Q: What does r²SCAN give for LiCu5As2Se8 (P-4)?
A: The volume of the unit cell is 346.4 Å³ and the number of formula units Z is 1.

Task: estimate the r2SCAN+U result for SrCaFe2O6 (R32).
Answer: conventional cell volume (hexagonal axes, 30 atoms) 332.7 Å³ and volume per atom 11.09 Å³

Q: What does r2SCAN+rVV10 give for Ni(SCN)2 (C2/m)?
A: The volume of the unit cell is 218.7 Å³, the number of atoms in the cell is 14 and the volume per atom is 15.62 Å³.

Task: estimate the HSE06+D3 result for Li2TiBr6 (R-3).
Answer: unit cell volume (hexagonal axes) 644.2 Å³ and number of atoms in the cell 27

Task: estimate the r2SCAN+rVV10 result for K17SrMg9OF35 (I4mm).
Answer: conventional cell volume (126 atoms) 1817 Å³

Q: What does GGA-PBEsol give for Ba3SrO8 (Immm)?
A: The volume of the unit cell is 371.3 Å³, the number of formula units Z is 2 and the volume per atom is 15.47 Å³.

Task: estimate the r2SCAN+rVV10 result for h-BN (P63/mmc).
Answer: volume of the unit cell (4 atoms) 35.34 Å³

Task: estimate the r²SCAN result for Al3BN4 (P-43m).
Answer: unit-cell volume 73.68 Å³ and number of atoms in the cell 8

Task: estimate the PET-OMAD-S (machine-learned potential) result for Ti2WAl3 (P2/m).
Answer: conventional cell volume 92.46 Å³ and number of formula units Z 1

Task: estimate the DFT-LDA result for TiCoGe (P-62m).
Answer: cell volume V 117.0 Å³ and number of atoms in the cell 9

Task: estimate the r²SCAN result for La2Sc2O5 (Imma).
Answer: unit cell volume (36 atoms) 523.8 Å³ and volume per atom 14.55 Å³

Task: estimate the HSE result for Cu2ZnGeS2Te2 (P1).
Answer: unit cell volume (8 atoms) 182.8 Å³